DFT results

When Fe1 In2 Mn1 O6 [P-6m2] is calculated with r2SCAN+U, the net moment is 0.00 μB/formula unit.
When Al3 C4 Ca2 [R-3m] is calculated with r2SCAN meta-GGA, the magnetic moment is 0.00 μB per formula unit.
When Co3 Ge4 Zr2 [Cmce] is calculated with r2SCAN meta-GGA, the total magnetic moment is 0.00 μB per formula unit.
When Al5 Bi3 O12 [Ia-3d] is calculated with r2SCAN meta-GGA, the total magnetic moment is 0.00 μB/formula unit.
When HfCr3N4 [Pm-3m] is calculated with DFT (PBEsol) (remark: not the ground state), the net magnetic moment is 8.11 μB per formula unit.
When Ba15AgCu8W8O48 [Pmm2] is calculated with r2SCAN+U (remark: the magnetic order is undecided), the net moment m per formula unit is 1.00 μB.
We ran r2SCAN meta-GGA on Cr1 Cs4 Cu1 F8 [I4/mcm] (remark: another spin order may be lower) and found that its net magnetic moment is 4.63 μB/formula unit.
We ran r2SCAN meta-GGA on Ag1 In1 Te4 Zn2 [I-42m] and found that its net moment per formula unit is 0.00 μB.
We ran r2SCAN0 on Ca1 Lu5 O18 Sc5 Si1 [Pc] and found that its total spin moment is 0.00 μB/formula unit.
We ran TPSS on Ba1 Cu1 O6 Sr1 W1 [I-4] (remark: another spin order may be lower) and found that its net moment m per formula unit is 0.98 μB.
We ran r2SCAN meta-GGA on Ga1 Ge2 Sc1 Y4 [Cmcm] and found that its magnetic moment is 0.00 μB/formula unit.
When awaruite (Ni3Fe) is calculated with TM, the net moment m per formula unit is 4.96 μB.